Computed values

| compound | symmetry | case | functional | result |
|---|---|---|---|---|
| V7Ru | I4/mmm | uniaxially strained by -4.5% along [001] | DFT-PBEsol | DOS near EF (about ±0.2 eV) 0.954 states/eV per atom; energy difference ΔE with respect to the unstrained lattice 20.65 meV per atom; uniaxial stress (tension positive) -12.33 GPa |
| ruthenium(III) iodide | P6_3/mcm | - | SCAN | DOS near EF (about ±0.2 eV) 0.979 states/eV per atom |
| rutile vanadium dioxide | P4_2/mnm | uniaxially strained by -1% along [110] | LAK | DOS near EF (about ±0.2 eV) 0.429 states/eV per atom; spin polarization near the Fermi level 100 %; maximum local spin moment 1.130 μ_B |
| BaLaCd2Zn2 | P-3m1 | - | DFT (r2SCAN) | DOS near EF (about ±0.2 eV) 0.862 states/eV per atom; direction-averaged ωp 3.437 eV; intraband plasma energy for polarisation parallel to the basal plane 4.028 eV; unscreened plasma frequency along c 1.729 eV; ρ0λ averaged over transport directions 17.20 10⁻¹⁶ Ω m²; ab-plane ρ × λ 13.32 10⁻¹⁶ Ω m² |
| TiAu2Zn2 | Cmcm | (010) slab, 8.6 Å slab | hybrid DFT (HSE06) | DOS near EF (about ±0.2 eV) 0.513 states/eV per atom |
| eta-AuSn4 | Ccce | +1.6% isotropic strain within the (010) plane | DFT (r2SCAN) | DOS near EF (about ±0.2 eV) 0.423 states/eV per atom; energy difference ΔE with respect to the unstrained lattice 2.904 meV per atom; half-trace of the in-plane stress tensor (compression negative) 0.955 GPa |
| VPt2S6 | P-3m1 | at 8 GPa | OFR2 | DOS near EF (about ±0.2 eV) 0.304 states/eV per atom; spin polarization near the Fermi level 65.80 %; maximum local spin moment 1.345 μ_B |
| BaAu2BP | I4mm | - | DFT (r2SCAN) | DOS near EF (about ±0.2 eV) 0.281 states/eV per atom; direction-averaged ωp 2.729 eV; intraband plasma energy for polarisation parallel to the basal plane 3.293 eV; unscreened plasma frequency along c 0.814 eV; ρ0λ averaged over transport directions 35.69 10⁻¹⁶ Ω m²; ab-plane ρ × λ 25.88 10⁻¹⁶ Ω m² |
| InBi2 | P6/mmm | - | r2SCAN+D3(BJ) | DOS near EF (about ±0.2 eV) 0.490 states/eV per atom |
| TaAu2Cu | P4/mmm | - | mBEEF | DOS near EF (about ±0.2 eV) 0.470 states/eV per atom; average electron speed at the Fermi level 7.126 10⁵ m/s |
| gamma-Nb4N3 | I4/mmm | -0.75% uniaxial strain along [110] | DFT-PBEsol | DOS near EF (about ±0.2 eV) 0.406 states/eV per atom; energy difference ΔE with respect to the unstrained lattice 0.750 meV per atom; uniaxial stress (tension positive) -2.771 GPa |
| CaCoNiGe2 | I-4m2 | -3% isotropic strain within the (001) plane | DFT-PBEsol | DOS near EF (about ±0.2 eV) 0.711 states/eV per atom; maximum local spin moment 0.059 μ_B; energy difference ΔE with respect to the unstrained lattice 11.55 meV per atom; half-trace of the in-plane stress tensor (compression negative) -3.629 GPa |
| TaBAsO | P4/nmm | - | hybrid DFT (HSE06) | DOS near EF (about ±0.2 eV) 0.295 states/eV per atom |
| ordered Mo0.25W0.75 | Immm | - | OFR2 | DOS near EF (about ±0.2 eV) 0.475 states/eV per atom; average electron speed at the Fermi level 7.320 10⁵ m/s |
| Hf3Cr2C2N3 | I4mm | - | DFT (LDA) | DOS near EF (about ±0.2 eV) 0.406 states/eV per atom; spin polarization near the Fermi level 44.74 %; maximum local spin moment 2.834 μ_B |
| HfAu4Zn | F-43m | - | DFT (r2SCAN) | DOS near EF (about ±0.2 eV) 0.345 states/eV per atom |